First-principles data

hexagonal BaPtO3 (P6_3mc), (10-10) facet, outermost layer Ba, subsurface O, from the bulk band edges by r²SCAN => surface ionization potential 3.7 eV
Pb2AcBr2F5 (C2/m), (010) surface by r2SCAN+rVV10 => surface ionization potential 7.4 eV
orthorhombic BaGa2Se4 (Cccm), (010) facet, outermost layer a half layer of Ba, subsurface Se, from the bulk band edges by HSE06 => surface ionization potential 4.5 eV
weberite-type Ag2MgGaF7, (013) facet, outermost layer 2 F, subsurface F and Ag3Ga, from the bulk band edges by r²SCAN => surface ionization potential 6.6 eV
monoclinic NiCr2S4 (C2/m), (30-1) facet, outermost layer 2 S, subsurface NiCr2, from the bulk band edges by r²SCAN => surface ionization potential 5.7 eV
RbNaMgO2, (001) slab, ~9 Å thick, indexed on the ordered crystal's axes, outermost Rb replaced by K by HSE06 => ionization potential 4.5 eV
NaZn(SO4)F (C2/c), (100) surface, ending in O over O and NaZnSF, from the bulk band edges by HSE06 => surface ionization potential 8.7 eV
GeBiSbS4, sheet by r²SCAN => ionization potential 5.7 eV